Computed values

DFT (r2SCAN) gives orthorhombic ZrCoSi (Pnma, #62) an rms vibrational amplitude of Si in the a direction at 298 K of 0.065 Å, an rms displacement of Si along the b axis at 298 K of 0.061 Å and an rms displacement of Si along c at 298 K of 0.073 Å.

DFT (r2SCAN) gives the cubic In3SeS3 (210) surface (I-43m, #217) a surface formation energy of 0.31 J/m2.

DFT (r2SCAN) predicts that YMnInS3 (Pnma) has a theoretical VBM–CBM gap of 1.33 eV.

r2SCAN+rVV10 predicts that monoclinic RbHgInCl4 (P2_1/m, #11) has a principal component of the electric field gradient at the rubidium site of -1.88 ×10²¹ V/m², a Rb quadrupolar asymmetry parameter η_Q of 0.11, a Rb quadrupolar coupling constant C_Q (absolute value) of 6.07 MHz, a highest Rb NQR frequency of 3.04 MHz, a principal component of the electric field gradient at the indium site of -8.27 ×10²¹ V/m² and an In quadrupolar asymmetry parameter η_Q of 0.62.

DFT (r2SCAN) gives monoclinic CuSnGeO5 (C2/c, #15) (on the lattice of CdSnGeO5) a largest on-site spin moment of 0.665 Bohr magnetons.

DFT (r2SCAN) gives monoclinic BeGeAsP (Cc, #9) an energy spacing of the two uppermost valence bands of 0.01 eV.

hybrid DFT (HSE06) predicts that hexagonal Rb3BSe3 (P6_3/m, #176) has a theoretical VBM–CBM gap of 2.74 eV.

r2SCAN+rVV10 gives tetragonal BiIn2Se4 (I4/m, #87) a mean Bader charge on bismuth atoms of 0.86 e, a mean Bader charge on indium atoms of 1.13 e and a mean Bader charge on selenium atoms of -0.78 e.

r2SCAN+rVV10 predicts that orthorhombic Sn2SeTe (Pmn2_1, #31) (on the lattice of Ge2SeTe) has an avg. NN distance r_NN of 2.804 Å and an average Sn-site bond length (3 nearest neighbors) of 2.824 Å.

PET-OMat-S (machine-learned potential) gives trigonal TaTi2SiC4 (P3m1, #156) (at 4.5 GPa) a frequency of the lowest Γ-point optical mode (negative values denote imaginary frequencies) of 91.43 1/cm.

r2SCAN with HSE06 band edges predicts that the Si_V defect in trigonal BaAg2MgV2O8 (P-3, #147) (remark: further charges may be stable) has a ZPL energy for electron capture by the 0 charge state of 3.35 eV, a Franck–Condon relaxation energy on electron trapping by the 0 charge state of 0.85 eV, a mean energy of the phonons coupled to electron capture by a center of charge 0 of 48 meV, a classical barrier for nonradiative electron capture in the 0 charge state of 1.82 eV, a free-to-bound emission peak (radiative electron capture, initial q = 0) of 2.49 eV and an emission FWHM at 300 K for electron capture in charge state 0 of 0.56 eV.

r2SCAN + SOC predicts that half-Heusler VCoSn (F-43m) (remark: The undoped crystal's own electrons and holes change the coefficient by 10 μV/K or more up to 10¹⁸ per cm³ at 600 K and up to 10¹⁹ at 900 K, and the second set's often at heavier doping and lower temperature too. Those values hang on the gap, and on giving electrons and holes the same relaxation time) has an intrinsic S at 600 K of -213 μV K⁻¹ and an intrinsic S at 900 K of -10 μV K⁻¹.

PET-OMAD-S (machine-learned potential) predicts that Ba2Cu2STeSe (Cm) has a G_H of 20.22 GPa, an E_Hill of 52.87 GPa, a highest Γ-point phonon frequency of the simulation cell of 267.6 1/cm, a mixing enthalpy with respect to C2/m Ba2Cu2SSe2 and C2/m Ba2Cu2STe2 of 4.991 meV/atom, a Poisson's ratio ν_H in the Hill approximation of 0.307 and a longitudinal sound speed in the polycrystalline material of 3.468 km/s.

DFT (r2SCAN) predicts that rhombohedral MgHfO3 (magnesium hafnate) (R3c, #161) (at 600 K) has a lattice thermal conductivity along the a axis of 5.2 W/(m·K), a lattice contribution to the b-axis thermal conductivity of 5.2 W/(m·K) and a κ_ph ∥ c of 6.0 W/(m·K).

r2SCAN with HSE06 band edges gives the Cu_i defect in beta-beryllia (remark: further charges may be stable) an E(+3/+2) - E_VBM of 0.14 eV, an E_CBM - E(+3/+2) of 9.00 eV, an E(+2/+1) - E_VBM of 2.75 eV, an E_CBM - E(+2/+1) of 6.39 eV, an E(+1/−1) - E_VBM of 6.91 eV and an E_CBM - E(+1/−1) of 2.23 eV.

r2SCAN+rVV10 gives orthorhombic K3AsS4 (potassium thioarsenate) (Pnma, #62) a sulfur 3p band centre (filled states only, valence band top at zero) of -1.46 eV.